{"formula": "BaCaPt10", "sg": "Pmmm", "xc": "r2SCAN", "resistivity–mean free path product along the worst axis [×10⁻¹⁶ Ω m²]": 16.7}
{"formula": "V2MoSn", "sg": "P4/mmm", "xc": "r2SCAN", "resistivity–mean free path product along the worst axis [×10⁻¹⁶ Ω m²]": 15.8, "spin polarization P of the electric current [%]": -10}
{"formula": "Rh2CrGa", "sg": "P4/mmm", "xc": "r2SCAN", "resistivity–mean free path product along the worst axis [×10⁻¹⁶ Ω m²]": 15.4}
{"formula": "TaCo4Al3", "sg": "I4/mmm", "xc": "r2SCAN", "resistivity–mean free path product along the worst axis [×10⁻¹⁶ Ω m²]": 47.3, "spin polarization P of the electric current [%]": 62}
{"formula": "Ti3PtC2", "sg": "P6_3/mmc", "xc": "r2SCAN", "resistivity–mean free path product along the worst axis [×10⁻¹⁶ Ω m²]": 15.7}
{"formula": "Zr4Fe4Si7", "sg": "I4/mmm", "xc": "r2SCAN", "resistivity–mean free path product along the worst axis [×10⁻¹⁶ Ω m²]": 54.8}
{"formula": "Sr2Rh4InBi3", "sg": "P-4m2", "xc": "r2SCAN", "resistivity–mean free path product along the worst axis [×10⁻¹⁶ Ω m²]": 27.9}
{"formula": "Ca4AgGa", "sg": "P4/mmm", "xc": "r2SCAN", "resistivity–mean free path product along the worst axis [×10⁻¹⁶ Ω m²]": 16.4}